Computed values

At the r2SCAN+rVV10 level, C₉H₇AgN₂ [P2₁, monoclinic] shows a B/G of 2.07, a longitudinal speed of sound of 3.11 km s⁻¹, a transverse wave speed cT of 1.69 km s⁻¹, a mean sound velocity vm of 1.88 km s⁻¹, a θ_Debye of 257 K and a lower limit of lattice thermal conductivity of 0.76 W m⁻¹ K⁻¹. According to r2SCAN, SrIn6Sn2 [P-3m1] (remark: metallic, and in good metals electrons carry most of the heat) has a B/G of 3.56, a longitudinal speed of sound of 2.82 km s⁻¹, a transverse wave speed cT of 1.28 km s⁻¹, a mean sound velocity vm of 1.44 km s⁻¹, a θ_Debye of 142 K and a lower limit of lattice thermal conductivity of 0.33 W m⁻¹ K⁻¹. According to r2SCAN, Zr₃Zn₂Al₄ [C2/m, monoclinic] (remark: metallic, and in good metals electrons carry most of the heat) has a B/G of 1.34, a longitudinal speed of sound of 6.56 km s⁻¹, a transverse wave speed cT of 4.01 km s⁻¹, a mean sound velocity vm of 4.43 km s⁻¹, a θ_Debye of 507 K and a lower limit of lattice thermal conductivity of 1.2 W m⁻¹ K⁻¹. According to r2SCAN, CuInAl4Se8 [C2] has a B/G of 1.71, a longitudinal speed of sound of 4.13 km s⁻¹, a transverse wave speed cT of 2.37 km s⁻¹, a mean sound velocity vm of 2.63 km s⁻¹, a θ_Debye of 269 K and a lower limit of lattice thermal conductivity of 0.58 W m⁻¹ K⁻¹. According to r2SCAN+rVV10, C₈H₈O₄Zn [P1̄, triclinic] has a B/G of 1.81, a longitudinal speed of sound of 3.92 km s⁻¹, a transverse wave speed cT of 2.21 km s⁻¹, a mean sound velocity vm of 2.46 km s⁻¹, a θ_Debye of 348 K and a lower limit of lattice thermal conductivity of 1.0 W m⁻¹ K⁻¹. At the r2SCAN+rVV10 level, C₁₀H₂₃NOZn [P1̄, triclinic] shows a B/G of 2.16, a longitudinal speed of sound of 3.48 km s⁻¹, a transverse wave speed cT of 1.86 km s⁻¹, a mean sound velocity vm of 2.08 km s⁻¹, a θ_Debye of 310 K and a lower limit of lattice thermal conductivity of 1.0 W m⁻¹ K⁻¹. According to r2SCAN, LiAl₂PN₄ [I4̄2m, tetragonal] has a B/G of 1.64, a longitudinal speed of sound of 10.5 km s⁻¹, a transverse wave speed cT of 6.07 km s⁻¹, a mean sound velocity vm of 6.73 km s⁻¹, a θ_Debye of 936 K and a lower limit of lattice thermal conductivity of 2.7 W m⁻¹ K⁻¹. At the r2SCAN level, KBeP3O9 [P212121] shows a B/G of 1.24, a longitudinal speed of sound of 5.54 km s⁻¹, a transverse wave speed cT of 3.46 km s⁻¹, a mean sound velocity vm of 3.81 km s⁻¹, a θ_Debye of 472 K and a lower limit of lattice thermal conductivity of 1.2 W m⁻¹ K⁻¹. At the r2SCAN level, Au₄GaSn₅ [Immm, orthorhombic] (remark: metallic, and in good metals electrons carry most of the heat) shows a B/G of 4.84, a longitudinal speed of sound of 2.97 km s⁻¹, a transverse wave speed cT of 1.20 km s⁻¹, a mean sound velocity vm of 1.35 km s⁻¹, a θ_Debye of 138 K and a lower limit of lattice thermal conductivity of 0.35 W m⁻¹ K⁻¹. At the r2SCAN level, TaNiRhPt [I4̄m2, tetragonal] (remark: metallic, and in good metals electrons carry most of the heat) shows a B/G of 2.37, a longitudinal speed of sound of 5.18 km s⁻¹, a transverse wave speed cT of 2.69 km s⁻¹, a mean sound velocity vm of 3.01 km s⁻¹, a θ_Debye of 371 K and a lower limit of lattice thermal conductivity of 1.0 W m⁻¹ K⁻¹. According to r2SCAN, Ca₄ZrTa₃N₈ [R3̄m, rhombohedral] (remark: metallic, and in good metals electrons carry most of the heat) has a B/G of 1.34, a longitudinal speed of sound of 7.29 km s⁻¹, a transverse wave speed cT of 4.46 km s⁻¹, a mean sound velocity vm of 4.93 km s⁻¹, a θ_Debye of 636 K and a lower limit of lattice thermal conductivity of 1.7 W m⁻¹ K⁻¹. According to r2SCAN, Ca₂InAlO₅ [Cmc2₁, orthorhombic] has a B/G of 1.65, a longitudinal speed of sound of 6.36 km s⁻¹, a transverse wave speed cT of 3.68 km s⁻¹, a mean sound velocity vm of 4.09 km s⁻¹, a θ_Debye of 531 K and a lower limit of lattice thermal conductivity of 1.5 W m⁻¹ K⁻¹. According to r2SCAN+rVV10, Rb₃FeS₃ [P2₁/c, monoclinic] has a B/G of 2.22, a longitudinal speed of sound of 3.21 km s⁻¹, a transverse wave speed cT of 1.70 km s⁻¹, a mean sound velocity vm of 1.90 km s⁻¹, a θ_Debye of 183 K and a lower limit of lattice thermal conductivity of 0.38 W m⁻¹ K⁻¹. At the r2SCAN+rVV10 level, LaScTe3 [Pnma] shows a B/G of 1.99, a longitudinal speed of sound of 3.76 km s⁻¹, a transverse wave speed cT of 2.06 km s⁻¹, a mean sound velocity vm of 2.30 km s⁻¹, a θ_Debye of 217 K and a lower limit of lattice thermal conductivity of 0.44 W m⁻¹ K⁻¹. At the r2SCAN+rVV10 level, CsMgBr₃ (cesium magnesium bromide) [P6₃/mmc, hexagonal] shows a B/G of 2.23, a longitudinal speed of sound of 2.66 km s⁻¹, a transverse wave speed cT of 1.41 km s⁻¹, a mean sound velocity vm of 1.57 km s⁻¹, a θ_Debye of 148 K and a lower limit of lattice thermal conductivity of 0.30 W m⁻¹ K⁻¹. According to r2SCAN+U, Co₃O₂F₄ [P1̄, triclinic] has a B/G of 2.47, a longitudinal speed of sound of 6.41 km s⁻¹, a transverse wave speed cT of 3.29 km s⁻¹, a mean sound velocity vm of 3.68 km s⁻¹, a θ_Debye of 493 K and a lower limit of lattice thermal conductivity of 1.5 W m⁻¹ K⁻¹. At the r2SCAN level, Ag2CrF8 [P-1] shows a B/G of 3.46, a longitudinal speed of sound of 4.25 km s⁻¹, a transverse wave speed cT of 1.94 km s⁻¹, a mean sound velocity vm of 2.19 km s⁻¹, a θ_Debye of 279 K and a lower limit of lattice thermal conductivity of 0.83 W m⁻¹ K⁻¹. According to r2SCAN+rVV10, CaSnSe2 [P4/nmm] has a B/G of 1.68, a longitudinal speed of sound of 4.31 km s⁻¹, a transverse wave speed cT of 2.48 km s⁻¹, a mean sound velocity vm of 2.76 km s⁻¹, a θ_Debye of 275 K and a lower limit of lattice thermal conductivity of 0.58 W m⁻¹ K⁻¹. According to r2SCAN, MgGa4 [Imma] (remark: metallic, and in good metals electrons carry most of the heat) has a B/G of 4.71, a longitudinal speed of sound of 3.64 km s⁻¹, a transverse wave speed cT of 1.48 km s⁻¹, a mean sound velocity vm of 1.68 km s⁻¹, a θ_Debye of 190 K and a lower limit of lattice thermal conductivity of 0.53 W m⁻¹ K⁻¹. According to r2SCAN, Rh₅IrPd₂ [I4/mmm, tetragonal] (remark: metallic, and in good metals electrons carry most of the heat) has a B/G of 2.02, a longitudinal speed of sound of 5.63 km s⁻¹, a transverse wave speed cT of 3.07 km s⁻¹, a mean sound velocity vm of 3.43 km s⁻¹, a θ_Debye of 423 K and a lower limit of lattice thermal conductivity of 1.1 W m⁻¹ K⁻¹. At the r2SCAN level, LaNiIrGe2 [P4/nmm] (remark: metallic, and in good metals electrons carry most of the heat) shows a B/G of 1.81, a longitudinal speed of sound of 4.93 km s⁻¹, a transverse wave speed cT of 2.78 km s⁻¹, a mean sound velocity vm of 3.09 km s⁻¹, a θ_Debye of 354 K and a lower limit of lattice thermal conductivity of 0.86 W m⁻¹ K⁻¹. According to r2SCAN, Cu₂SnF₈ [C2/m, monoclinic] has a B/G of 2.68, a longitudinal speed of sound of 4.27 km s⁻¹, a transverse wave speed cT of 2.13 km s⁻¹, a mean sound velocity vm of 2.39 km s⁻¹, a θ_Debye of 307 K and a lower limit of lattice thermal conductivity of 0.88 W m⁻¹ K⁻¹. At the r2SCAN level, Ca₂IrPd₃Si₄ [P4̄m2, tetragonal] (remark: metallic, and in good metals electrons carry most of the heat) shows a B/G of 2.42, a longitudinal speed of sound of 5.31 km s⁻¹, a transverse wave speed cT of 2.74 km s⁻¹, a mean sound velocity vm of 3.07 km s⁻¹, a θ_Debye of 355 K and a lower limit of lattice thermal conductivity of 0.90 W m⁻¹ K⁻¹. At the r2SCAN level, La₄RhCu₃ [Pmm2, orthorhombic] (remark: metallic, and in good metals electrons carry most of the heat) shows a B/G of 5.05, a longitudinal speed of sound of 3.16 km s⁻¹, a transverse wave speed cT of 1.25 km s⁻¹, a mean sound velocity vm of 1.42 km s⁻¹, a θ_Debye of 145 K and a lower limit of lattice thermal conductivity of 0.37 W m⁻¹ K⁻¹. According to r2SCAN, Ti₅FeZn₄ [P4/mmm, tetragonal] (remark: metallic, and in good metals electrons carry most of the heat) has a B/G of 2.25, a longitudinal speed of sound of 5.59 km s⁻¹, a transverse wave speed cT of 2.95 km s⁻¹, a mean sound velocity vm of 3.30 km s⁻¹, a θ_Debye of 398 K and a lower limit of lattice thermal conductivity of 1.1 W m⁻¹ K⁻¹. At the r2SCAN+U level, AgNiInF₆ [P3̄1c, trigonal] shows a B/G of 3.32, a longitudinal speed of sound of 3.81 km s⁻¹, a transverse wave speed cT of 1.77 km s⁻¹, a mean sound velocity vm of 1.99 km s⁻¹, a θ_Debye of 243 K and a lower limit of lattice thermal conductivity of 0.69 W m⁻¹ K⁻¹. At the r2SCAN level, Rb₂SiP₄O₁₃ [P1̄, triclinic] shows a B/G of 1.44, a longitudinal speed of sound of 4.68 km s⁻¹, a transverse wave speed cT of 2.81 km s⁻¹, a mean sound velocity vm of 3.11 km s⁻¹, a θ_Debye of 384 K and a lower limit of lattice thermal conductivity of 0.99 W m⁻¹ K⁻¹. Measurements on ScAlO3 (Pnma) find a transverse speed of sound of 4.86 km/s (polycrystal, bulk density 4.15 g/cm3). Measurements on ScAlO3 (perovskite, Pnma) find a longitudinal speed of sound of 10.08 km/s (isotropic aggregate). According to r2SCAN, ScAlO₃ (scandium aluminate) [P2₁/m, monoclinic] has a B/G of 2.06, a longitudinal speed of sound of 8.85 km s⁻¹, a transverse wave speed cT of 4.81 km s⁻¹, a mean sound velocity vm of 5.36 km s⁻¹, a θ_Debye of 701 K and a lower limit of lattice thermal conductivity of 2.0 W m⁻¹ K⁻¹. At the r2SCAN level, ordered Ba₀.₅Sr₀.₅Cu₂Si [P6̄m2, hexagonal] (remark: metallic, and in good metals electrons carry most of the heat) shows a B/G of 2.22, a longitudinal speed of sound of 4.45 km s⁻¹, a transverse wave speed cT of 2.36 km s⁻¹, a mean sound velocity vm of 2.64 km s⁻¹, a θ_Debye of 287 K and a lower limit of lattice thermal conductivity of 0.68 W m⁻¹ K⁻¹. At the r2SCAN level, Zr₇O₁₁N₂ [P1, triclinic] shows a B/G of 2.17, a longitudinal speed of sound of 7.46 km s⁻¹, a transverse wave speed cT of 3.99 km s⁻¹, a mean sound velocity vm of 4.45 km s⁻¹, a θ_Debye of 583 K and a lower limit of lattice thermal conductivity of 1.7 W m⁻¹ K⁻¹. According to r2SCAN+U, Mg₂VO₃ [Immm, orthorhombic] has a B/G of 1.37, a longitudinal speed of sound of 8.94 km s⁻¹, a transverse wave speed cT of 5.44 km s⁻¹, a mean sound velocity vm of 6.01 km s⁻¹, a θ_Debye of 843 K and a lower limit of lattice thermal conductivity of 2.4 W m⁻¹ K⁻¹. At the r2SCAN level, Fe2Ga9 [P21/c] (remark: metallic, and in good metals electrons carry most of the heat) shows a B/G of 1.65, a longitudinal speed of sound of 4.50 km s⁻¹, a transverse wave speed cT of 2.60 km s⁻¹, a mean sound velocity vm of 2.89 km s⁻¹, a θ_Debye of 343 K and a lower limit of lattice thermal conductivity of 0.86 W m⁻¹ K⁻¹.